Mn1 Rh3 Sb4 (Pmc2₁); r2SCAN+rVV10; density: 8.98 g/cm3; E_compound − E_competing phases: 83 meV per atom; atomisation energy per atom: 4.45 eV/atom; electronic DOS g(EF): 0.42 per eV per atom
B1 O16 P1 S2 Sb4 (Cm), no spin; vdW-DF-cx; density: 4.31 g/cm3
Ca1 Ge1 Se2 (Pm); r2SCAN+rVV10; density: 4.49 g/cm3; E_compound − E_competing phases: 37 meV per atom; atomisation energy per atom: 4.17 eV/atom
Hf3 Ni1 S6 (R3̄); r2SCAN; density: 6.78 g/cm3
Co1 N5 Ti2 W1 (Cm); HSE06; density: 7.44 g/cm3
Ho3Co11B4 (P6/mmm); r2SCAN; density: 9.39 g/cm3
amorphous Hf52Al35Ti13 oxide; r2SCAN+rVV10 (remark: a learned potential made the glass); density: 7.094 g/cm3; Young's modulus E: 152.909 GPa; ⟨CN_cation⟩: 5.802; average bond distance: 2.010 Å; formation energy: -3.512 eV/atom
Fe3Co3Be2 (P4mm); revTPSS; density: 7.61 g/cm3; electronic DOS g(EF): 0.56 per eV per atom
melt-quenched amorphous Sb₀.₄₂Te₀.₅₈; r2SCAN+rVV10 (remark: a learned potential made the glass); density: 5.849 g/cm3; Young's modulus E: 20.246 GPa; average coordination number Z: 2.617; average bond distance: 2.890 Å; formation energy: 0.003 eV/atom
Mo1 N4 Ti3 (Pmmm); r2SCAN; density: 6.381 g/cm3; avg. NN distance rNN: 2.107 Å; a-axis length: 2.988 Å; cell length b: 4.263 Å; lattice parameter c: 6.039 Å; Mo-site bond length averaged over the 6 nearest neighbours: 2.158 Å
Mg2 N2 Sr1 (P3̄m1); r2SCAN; density: 3.80 g/cm3; E_compound − E_competing phases: -30 meV per atom; atomisation energy per atom: 3.83 eV/atom
Co4GeSi (Pna21); PBEsol; density: 8.64 g/cm3; E_compound − E_competing phases: 47 meV per atom; electronic DOS g(EF): 0.82 per eV per atom
K1 Pb1 Pd2 (Pmmn); r2SCAN; density: 7.06 g/cm3; E_compound − E_competing phases: 24 meV per atom; atomisation energy per atom: 3.23 eV/atom; electronic DOS g(EF): 0.38 per eV per atom
Pt1 Ta6 W1 (I4/mmm); r2SCAN; density: 17.58 g/cm3; avg. NN distance rNN: 2.810 Å; a-axis length: 4.573 Å; lattice parameter c: 13.23 Å; average Ta-site bond length (first coordination sphere): 2.913 Å
Ca3 Fe12 Mn1 O48 Ti16 (Cm); r2SCAN+U; density: 4.72 g/cm3; E_compound − E_competing phases: 41 meV per atom
AcVO4 (Pnma); r2SCAN; density: 6.61 g/cm3; E_compound − E_competing phases: 45 meV per atom; atomisation energy per atom: 6.52 eV/atom
Ba2 Ga1 In3 Pd4 (P4̄m2); r2SCAN; density: 7.71 g/cm3
In2 Pd5 (Ibam); r2SCAN; density: 10.79 g/cm3; E_compound − E_competing phases: 51 meV per atom; atomisation energy per atom: 4.09 eV/atom; electronic DOS g(EF): 0.36 per eV per atom
pyrite-type silicon(IV) oxide; r2SCAN; density: 4.55 g/cm3; atomisation energy per atom: 5.93 eV/atom [experimental value: SiO2 (hexagonal quartz-like): density = 2.65 g/cm³; SiO2 (α-tridymite): cohesive energy = 6.3675 eV per atom (0 K)]
melt-quenched amorphous In₀.₈₉Si₀.₁₁O₁.₅₅; r2SCAN+rVV10 (remark: a learned potential made the glass); density: 6.400 g/cm3; Young's modulus E: 100.589 GPa; ⟨CN_cation⟩: 5.455; average bond distance: 2.118 Å; formation energy: -1.919 eV/atom
Nb1 Se1 Te1 (P2₁/m); r2SCAN+rVV10; density: 6.66 g/cm3; E_compound − E_competing phases: 56 meV per atom; atomisation energy per atom: 4.72 eV/atom; electronic DOS g(EF): 0.60 per eV per atom
PdAu2In3 (Cmmm); r2SCAN (remark: elastically unstable); density: 11.4 g/cm3
baria (P6₃/mmc); r2SCAN; density: 6.20 g/cm3; E_compound − E_competing phases: 66 meV per atom; atomisation energy per atom: 5.13 eV/atom [experimental value: BaO (Fm-3m): density = 5.992 g/cm³, cohesive energy = 983 kJ/mol (298.15 K, enthalpy of atomisation at 298 K)]
Au1 Pb1 Sm1 (P6₃/mmc); r2SCAN; density: 12 g/cm3